DFT results

DFT-PBEsol gives V4FeNi (P4/mmm) a unit cell volume (Z = 1) of 72.27 Å³ and a volume per atom of 12.04 Å³.
EAM (force field) gives NiPt5Co2 (I4/mmm) a cell volume (Z = 2) of 214.1 Å³.
DFT-PBE gives Rb4PCl (P-6m2) a unit cell volume of 234.3 Å³ and a number of formula units Z of 1.
r²SCAN+rVV10 predicts that LaSnTe (P4/nmm) has a unit cell volume of 188.4 Å³ and a number of formula units Z of 2.
r²SCANh gives Ag16Be7CrGe8S32 (I-4) a unit cell volume (Z = 2) of 2555 Å³.
hybrid DFT (HSE06) predicts that powellite (CaMoO4) has a unit cell volume of 314.4 Å³ and a number of formula units Z of 4.
DFT-PBEsol gives LiHf2N3 (P-3m1) a unit cell volume of 68.46 Å³, a number of atoms in the cell of 6 and a volume per atom of 11.41 Å³.
DFT (LDA) gives Na2TiCl6 (Fm-3m) a volume of the unit cell of 792.4 Å³, a number of formula units Z of 4 and a volume per atom of 22.01 Å³.
DFT (r2SCAN) gives Y2PdSi2 (C2/m) a unit-cell volume (20 atoms) of 399.6 Å³.
DFT-PBEsol predicts that Au (Fm-3m) (remark: doubtful) has a volume of the unit cell (4 atoms) of 69.08 Å³ and a volume per atom of 17.27 Å³.
PET-OMat-S+D3(BJ) (machine-learned potential) gives Cs2PbGeCl6 (Fm-3m) a volume of the conventional unit cell (Z = 4) of 1309 Å³.
DFT-PBEsol predicts that Co2Pt (Cm) has a unit cell volume (Z = 4) of 147.2 Å³.